compound & space group & theory & result \\
\hline
Cu2MnCl6 & P2_1/c & r2SCAN+U & ΔE_hull 71 meV/atom; theoretical density 3.40 g/cm^3 \\
RbGdSe4 & P4/nbm & r2SCAN+rVV10 & ΔE_hull 0.0 meV/atom; cohesive energy per atom 4.01 eV/atom; theoretical density 5.51 g/cm^3 \\
Mg2UTeO8 & Cmmm & r2SCAN meta-GGA & ΔE_hull 40 meV/atom; cohesive energy per atom 5.29 eV/atom; theoretical density 6.35 g/cm^3; formation enthalpy with spin-orbit coupling -2.478 eV/atom \\
MnGeO4 & Cmmm & r2SCAN+U & ΔE_hull 0.0 meV/atom; theoretical density 5.70 g/cm^3 \\
Na2PbO2 & Pbcn & r2SCAN meta-GGA & ΔE_hull 0.0 meV/atom; cohesive energy per atom 3.58 eV/atom; theoretical density 5.49 g/cm^3; formation enthalpy with spin-orbit coupling -1.416 eV/atom \\
C12H12N2O2 & C2/c & r2SCAN+rVV10 & ΔE_hull 303 meV/atom; cohesive energy per atom 4.91 eV/atom; theoretical density 1.49 g/cm^3 \\
KLiSiAs2 & C2/m & r2SCAN meta-GGA & ΔE_hull 24 meV/atom; cohesive energy per atom 3.11 eV/atom; theoretical density 3.19 g/cm^3 \\
GaPSeS3 & P1 & r2SCAN meta-GGA & ΔE_hull 3 meV/atom; cohesive energy per atom 3.41 eV/atom; theoretical density 3.20 g/cm^3 \\